| crystal | space group | case | method | result |
|---|---|---|---|---|
| Ruddlesden-Popper dibarium stannate | - | bands: hse06, direction: fastest, kelvin: 300, field: 100, length: 50 | ensemble Monte Carlo (on r2SCAN's valleys corrected by HSE06) | maximum drift velocity of electrons 1.68 10⁷ cm/s; field at which electrons reach 90% of their maximum velocity 450 kV/cm; fall of the electrons' velocity between the field of its maximum and twice that field 18 %; drift velocity of electrons at 100 kV/cm 0.63 10⁷ cm/s; mean energy of electrons at 100 kV/cm 0.047 eV; mean velocity of electrons over their first 50 nm at 100 kV/cm 0.61 10⁷ cm/s |
| Zn2GeS4 | I-4 | bands: hse06, direction: fastest, kelvin: 300, field: 100, length: 50 | ensemble Monte Carlo (on r2SCAN's valleys corrected by HSE06) | maximum drift velocity of electrons 1.16 10⁷ cm/s; field at which electrons reach 90% of their maximum velocity 61 kV/cm; fall of the electrons' velocity between the field of its maximum and twice that field 7 %; drift velocity of electrons at 100 kV/cm 1.16 10⁷ cm/s; mean energy of electrons at 100 kV/cm 0.154 eV; mean velocity of electrons over their first 50 nm at 100 kV/cm 1.25 10⁷ cm/s |
| Cu2SiSe3 | Cc | - | ensemble Monte Carlo (on r2SCAN's valleys corrected by HSE06) | maximum drift velocity of electrons 1.47 10⁷ cm/s; mean velocity of electrons over their first 50 nm at 100 kV/cm 1.77 10⁷ cm/s; drift velocity of electrons at 100 kV/cm 0.61 10⁷ cm/s |
| Li4ZnAlAs3 (lithium zinc aluminum arsenide) | Cm | bands: hse06, direction: fastest, kelvin: 300, field: 100, length: 50 | ensemble Monte Carlo (on r2SCAN's valleys corrected by HSE06) | maximum drift velocity of electrons 1.65 10⁷ cm/s; field at which electrons reach 90% of their maximum velocity 53 kV/cm; fall of the electrons' velocity between the field of its maximum and twice that field 13 %; drift velocity of electrons at 100 kV/cm 1.65 10⁷ cm/s; mean energy of electrons at 100 kV/cm 0.288 eV; mean velocity of electrons over their first 50 nm at 100 kV/cm 1.99 10⁷ cm/s |